Within HSE06 + spin-orbit coupling, CB electrons in pseudo-orthorhombic CAS2 is found to have a (PF/τ)_max (300 K) of 3.0 ×10¹⁰ W/(m K² s), a (PF/τ)_max (600 K) of 8.1 ×10¹⁰ W/(m K² s) and a (PF/τ)_max (900 K) of 15 ×10¹⁰ W/(m K² s).
TaPd2Pt (I-4m2) was studied in r2SCAN meta-GGA, where its absorptive part of the interband relative permittivity at 3 eV equals 33 and its absorptive part of the interband relative permittivity at 5 eV equals 9.7.